{"compound": "Y5Ru3", "space_group": "P63/mcm", "method": "r2SCAN", "cell volume V [Å³]": 370.6, "number of formula units Z": 2}
{"compound": "RhPt3", "space_group": "Pmmm", "method": "PBEsol", "cell volume V (4 atoms) [Å³]": 58.54}
{"compound": "CoFe3N4", "space_group": "Amm2", "method": "PBEsol", "cell volume V [Å³]": 147.0, "number of formula units Z": 2, "volume per atom [Å³]": 9.186}
{"compound": "La3Mg7Ir4", "space_group": "C2/m", "method": "r2SCAN", "cell volume V (28 atoms) [Å³]": 603.4, "volume per atom [Å³]": 21.55}
{"compound": "PtCo4In", "space_group": "P-6m2", "method": "PBEsol", "cell volume V (6 atoms) [Å³]": 77.46}
{"compound": "Cs2UO4", "space_group": "I4/mmm", "method": "r2SCAN", "cell volume V [Å³]": 290.4, "number of atoms in the cell": 14}
{"compound": "YLu5Al2N2", "space_group": "I4/mmm", "method": "PBEsol", "cell volume V (20 atoms) [Å³]": 390.5}
{"compound": "Ge3Si4C3", "space_group": "Cm", "method": "GFN1-xTB (tight binding)", "cell volume V (Z = 2) [Å³]": 310.1}
{"compound": "Au2In3", "space_group": "P-3m1", "method": "LDA", "cell volume V [Å³]": 109.8, "number of atoms in the cell": 5}
{"compound": "Li2WS4", "space_group": "I-42m", "method": "r²SCAN+D4", "cell volume V [Å³]": 346.4, "number of atoms in the cell": 14}
{"compound": "AlIn2GaP3Sb", "space_group": "Pm", "method": "PBEsol", "cell volume V [Å³]": 198.4, "number of formula units Z": 1}
{"compound": "GdAg4Ir3(SO4)8", "space_group": "C2/m", "method": "r2SCAN", "cell volume V (Z = 2) [Å³]": 1254, "volume per atom [Å³]": 13.06}
{"compound": "Ni9MnTi6O24", "space_group": "R3", "method": "r²SCANh", "cell volume V (hexagonal axes, Z = 3) [Å³]": 1171}
{"compound": "CoB2O4", "space_group": "C2/c", "method": "r²SCAN+U", "cell volume V (Z = 4) [Å³]": 220.6, "volume per atom [Å³]": 7.880}
{"compound": "Ta3AlC2 MAX phase", "method": "PBE", "cell volume V [Å³]": 160.6, "number of atoms in the cell": 12}
{"compound": "Y4Co2InGa3", "space_group": "Cm", "method": "PET-OMat-S (machine-learned potential)", "cell volume V (20 atoms) [Å³]": 426.3}
{"compound": "Ni6GeO8", "space_group": "Fm-3m", "method": "r²SCAN+U", "cell volume V (Z = 4) [Å³]": 581.4}
{"compound": "Pb3S2I2", "space_group": "R-3m", "method": "rev-vdW-DF2", "cell volume V (hexagonal axes, Z = 3) [Å³]": 683.8}
{"compound": "Cu6Ga5", "space_group": "Cm", "method": "r2SCAN", "cell volume V (Z = 2) [Å³]": 299.0}
{"compound": "Co5Ru3", "space_group": "Cmmm", "method": "r2SCAN", "cell volume V (Z = 2) [Å³]": 195.4, "volume per atom [Å³]": 12.21}
{"compound": "Al3InPAsSb2", "space_group": "Amm2", "method": "r²SCAN+D3(BJ)", "cell volume V [Å³]": 420.5, "number of atoms in the cell": 16, "volume per atom [Å³]": 26.28}
{"compound": "K2TeO4", "space_group": "I4/mmm", "method": "r2SCAN", "cell volume V [Å³]": 208.4, "number of atoms in the cell": 14}
{"compound": "NaLiSe", "space_group": "F-43m", "method": "B3PW91", "cell volume V (12 atoms) [Å³]": 272.7}
{"compound": "Ba2InSbO6", "space_group": "Fm-3m", "method": "r²SCAN+rVV10", "cell volume V [Å³]": 564.4, "number of formula units Z": 4}